{"formula": "Zr2Fe3Si", "sg": "#194", "xc": "r²SCAN", "density of states at the Fermi level [per eV per atom]": 0.43}
{"formula": "Cu8Al", "sg": "#139", "xc": "r²SCAN", "elastic modulus c11 [GPa]": 260, "elastic modulus c12 [GPa]": 72.8, "elastic modulus c13 [GPa]": 141, "elastic modulus c33 [GPa]": 192, "elastic modulus c44 [GPa]": 92.7, "elastic modulus c66 [GPa]": 26.0}
{"formula": "Li2In", "sg": "#139", "case": "on the lattice of Mg2In", "xc": "GGA-PBEsol", "remark": "doubtful", "mean carrier speed at the Fermi energy [10⁵ m/s]": 8.983}
{"formula": "TlCuHgS2", "sg": "#13", "xc": "r2SCAN+rVV10", "hole effective mass mh* at 14° to the [10−1] axis [m0]": 0.67, "b-axis hole effective mass [m0]": 0.83, "hole effective mass mh* at 10° to the [101] axis [m0]": 1.5}
{"formula": "MnMoSe4", "sg": "P-6m2", "case": "at 600 K", "xc": "r2SCAN+rVV10", "a-axis κph within one 100 nm crystallite [W/(m K)]": 11, "intragrain lattice thermal conductivity along b for a grain size of 100 nm [W/(m K)]": 11, "κL ∥ c (within one 100 nm grain) [W/(m K)]": 0.53}
{"formula": "AlW2MoO8", "sg": "P2/c", "xc": "r2SCAN+U", "occupation n_2p per O atom": 5.0, "barycentre of the filled part of the O 2p band referenced to the valence band edge Ev [eV]": -4.50}
{"formula": "perovskite LuGaO3", "sg": "Pnma", "case": "at 600 K", "xc": "r²SCAN", "a-axis κph within one 100 nm crystallite [W/(m K)]": 2.6, "intragrain lattice thermal conductivity along b for a grain size of 100 nm [W/(m K)]": 2.7, "κL ∥ c (within one 100 nm grain) [W/(m K)]": 2.7}
{"formula": "I4/mmm Sr4As2O(001) on Immm Na2PtO2(010)", "xc": "r2SCAN+rVV10", "work of separation [J m⁻²]": 0.90, "shortest distance across the interface [Å]": 2.52, "potential step due to the interface dipole [eV]": 0.31}
{"formula": "Sc3PtN", "sg": "Pm-3m", "xc": "r²SCAN", "ε2 at 3 eV excluding the intraband (Drude) term": 12, "ε2 at 5 eV excluding the intraband (Drude) term": 7.3}
{"formula": "FeV2Se4", "sg": "Cm", "case": "at 600 K", "xc": "r²SCAN", "lattice heat conductivity [W/(m K)]": 1.5, "phonon thermal conductivity of the isotopically pure crystal [W/(m K)]": 1.5, "lattice thermal conductivity at a grain size of 100 nm [W/(m K)]": 1.2, "lattice thermal diffusivity [mm²/s]": 0.69, "constant-volume volumetric heat capacity ρc_v [MJ/(m³ K)]": 2.12, "heat-capacity-weighted anharmonic phonon linewidth as a percentage of frequency": 3.9}
{"formula": "cubic cadmium(II) selenide", "sg": "#216", "case": "H in an interstitial position (H_i)", "xc": "HSE", "(+/0) CTL above the VBM [eV]": 1.51, "(+/0) CTL below the CBM [eV]": 0.01}
{"formula": "SrYZn4", "sg": "#191", "xc": "r²SCAN", "wavelength of the dip in R(λ) [nm]": 400, "reflectance at the dip minimum [%]": 38}
{"formula": "AlGeTe3", "sg": "#162", "xc": "r2SCAN+rVV10", "energy above hull (E_hull) [meV atom⁻¹]": 0.0, "cohesive energy of the solid [eV/atom]": 3.36, "crystal density [g/cm3]": 5.37, "formation energy E_f calculated with spin–orbit coupling (SOC) [eV/atom]": -0.289}
{"formula": "LiNi2Si", "sg": "Fm-3m", "xc": "r²SCAN", "theoretical VBM–CBM gap [eV]": 0.00}
{"formula": "Rh2O3(II)-type indium sesquioxide", "case": "Mg at the In position (Mg_In)", "xc": "r2SCAN with HSE06 band edges", "(+/−) CTL above the VBM [eV]": 1.10, "(+/−) CTL below the CBM [eV]": 1.38}
{"formula": "F-43m ZnSe(110) on P4/nmm SnO(001)", "xc": "r2SCAN+rVV10 with HSE06 band edges", "band offset VBM(ZnSe) − VBM(SnO) [eV]": -0.979, "band offset CBM(ZnSe) − CBM(SnO) [eV]": 1.12}
{"formula": "BaMgSiS4", "sg": "P21/m", "xc": "r²SCAN", "electron effective mass along a direction 9° from [001] [m0]": 1.1, "electron effective mass along [010] [m0]": 1.2, "me* at 9° from the (100) plane normal [m0]": 3.5}
{"formula": "RbH2PO3", "sg": "P21/c", "case": "Ba on Rb's site, site 4e at 0.05 0.02 0.23", "xc": "r2SCAN with HSE06 band edges", "(+/0) CTL above the VBM [eV]": 5.27, "(+/0) CTL below the CBM [eV]": 2.83}
{"formula": "Li2ScTlS2Se2", "sg": "#1", "case": "-2.25% uniaxial strain along [010], other dimensions held", "xc": "r²SCAN", "ΔE vs. the undeformed cell [meV atom⁻¹]": 1.710, "stress along the uniaxial loading direction (positive for tension) [GPa]": -0.982}
{"formula": "open-framework elemental silicon (Si24)", "case": "CB electrons", "xc": "HSE06 with spin–orbit coupling", "S at carrier concentration 1e+18 cm⁻³ and T = 300 K [μV/K]": -518, "S at carrier concentration 1e+19 cm⁻³ and T = 300 K [μV/K]": -320, "S at carrier concentration 1e+20 cm⁻³ and T = 300 K [μV/K]": -130, "S at carrier concentration 1e+21 cm⁻³ and T = 300 K [μV/K]": -33}
{"formula": "rhombohedral elemental selenium", "sg": "#148", "case": "at 8 GPa", "xc": "r2SCAN+D3(BJ)", "frequency of the lowest Γ-point optical mode (negative values denote imaginary frequencies) [1/cm]": 104.7}
{"formula": "TaRhZn2", "sg": "#99", "xc": "r²SCAN", "volume [Å³ per atom]": 14.8}
{"formula": "MgCdO2", "sg": "#8", "case": "Cd-site vacancy (V_Cd), site 2a at 0.51 0 0.51", "xc": "r2SCAN with HSE06 band edges", "zero-phonon line for electron capture in charge state -1 [eV]": 0.41, "Franck-Condon shift dFC for capture of an electron by a center of charge -1 [eV]": 0.66, "average phonon energy for electron capture in charge state -1 [meV]": 53, "Huang–Rhys factor S (lower bound, electron capture, q = -1)": 12.5, "classical electron capture barrier for charge state -1 [eV]": 0.02}
{"formula": "La2Ru2Zn3", "sg": "C2/m", "xc": "r²SCAN", "worst-axis ρ0λ [×10⁻¹⁶ Ω m²]": 36.7}
{"formula": "junction between Ge and Hg0.0625Zn0.5Cd0.4375S on a (110) Ge substrate", "xc": "HSE06 with spin–orbit coupling", "band offset VBM(Ge) − VBM(Hg0.0625Zn0.5Cd0.4375S) [eV]": 1.923, "theoretical Eg(Ge) [eV]": 0.716, "theoretical Eg(Hg0.0625Zn0.5Cd0.4375S) [eV]": 2.388}
{"formula": "C13H13N5O6", "sg": "#2", "xc": "r2SCAN+rVV10", "energy above hull (E_hull) [meV atom⁻¹]": 370, "cohesive energy of the solid [eV/atom]": 4.84, "crystal density [g/cm3]": 1.60}
{"formula": "Zr6PtPd", "sg": "#200", "xc": "HSE", "density of electronic states g(E) within roughly 0.4 eV on either side of the Fermi level [states/eV per atom]": 0.807}
{"formula": "trisodium hexahydroaluminate", "sg": "#14", "xc": "r²SCAN", "electron effective mass [m0]": 0.45}
{"formula": "Al4PAsSb2", "sg": "Amm2", "case": "at 1 GPa", "xc": "r²SCAN", "G_VRH [GPa]": 39.42, "E_VRH [GPa]": 99.88, "Poisson's ratio νH in the Hill approximation": 0.267, "longitudinal acoustic velocity (polycrystalline average) [km/s]": 5.715, "speed of sound (shear waves, polycrystal) [km/s]": 3.222}
{"formula": "Y4MgAg", "sg": "#123", "xc": "MACE-MPA-0 (machine-learned potential)", "frequency of the lowest Γ-point optical mode (negative values denote imaginary frequencies) [1/cm]": 55.71}
{"formula": "VO2Te", "sg": "#12", "xc": "r2SCAN+U", "net spin moment [μB per atom]": 0.59}
{"formula": "orthorhombic ZnSb", "sg": "Pbca", "case": "Se on Sb's site, in the growth that favours it most", "xc": "r2SCAN with HSE06 band edges", "defect formation energy at the valence band maximum (q = +1) [eV]": 1.30, "defect formation energy at the valence band maximum (q = -1) [eV]": 1.75, "defect formation energy at the valence band maximum (q = -2) [eV]": 2.46, "defect formation energy at the valence band maximum (q = -3) [eV]": 2.80}